Task: estimate the r2SCAN result for GdPt2In (P63/mmc).
Answer: average QTAIM atomic volume of Gd 16.6 Å^3, average QTAIM atomic volume of Pt 23.6 Å^3 and average QTAIM atomic volume of In 18.1 Å^3

Task: estimate the r2SCAN+rVV10 result for monoclinic KFrTe5 (No. 8).
Answer: average QTAIM atomic volume of Fr 41.5 Å^3, average QTAIM atomic volume of K 24.8 Å^3 and average QTAIM atomic volume of Te 43.2 Å^3